With r2SCAN+D4, we obtain for In3AlAs3Bi (space group Amm2, No. 38) a cell volume V of 463.5 Å³ and a number of formula units Z of 2.
With PET-OMAD-S (machine-learned potential), we obtain for Ca2Pd3Sn2 (space group R3m) a cell volume V (hexagonal axes) of 435.2 Å³ and a number of atoms in the cell of 21.
Calculations on GeC7 (space group P-43m) with PET-MAD-S 1.6+D3(BJ) (machine-learned potential) yield a cell volume V of 56.87 Å³ and a number of formula units Z of 1.
Calculations on RbYbF3 (space group Pm-3m) with r2SCAN+rVV10 yield a cell volume V (5 atoms) of 92.05 Å³ and a volume per atom of 18.41 Å³.
With PBEsol, we obtain for Ba2Ag5BiSe5S (space group Cm, No. 8) a cell volume V (Z = 2) of 689.1 Å³ and a volume per atom of 24.61 Å³.
Calculations on YGe (space group P21/m) with HSE06 yield a cell volume V (Z = 2) of 90.51 Å³.
Calculations on Ca2Pd2Cd (space group Immm, No. 71) with r2SCAN+rVV10 yield a cell volume V (Z = 2) of 222.9 Å³.
With r²SCAN, we obtain for Sr3Ag9S8 (space group P-3m1, No. 164) a cell volume V of 434.6 Å³, a number of atoms in the cell of 20 and a volume per atom of 21.73 Å³.
Calculations on MnNi6In (space group P4/mmm, No. 123) with PBEsol yield a cell volume V (8 atoms) of 92.86 Å³.
Calculations on NiV2Se6 (space group C2/m, No. 12) with r²SCAN yield a cell volume V (Z = 2) of 374.8 Å³ and a volume per atom of 20.82 Å³.
With r²SCAN, we obtain for HfS2 (space group C2/m, No. 12) a cell volume V (Z = 6) of 406.3 Å³ and a volume per atom of 22.57 Å³.
With r2SCAN+rVV10, we obtain for Cs3RbMo2S8 (space group P-3m1, No. 164) a cell volume V of 478.4 Å³ and a number of formula units Z of 1.